First-principles data

CoSr$_{3}$ON$_{2}$ (P4/mmm) by HSE06 hybrid DFT => ion-clamped dielectric constant 4.99, index of refraction (n) 2.23, birefringence Δn 0.072, reflectance R (hν < E$_{g}$) 0.146, optical polarizability 17.3 Å³ per formula unit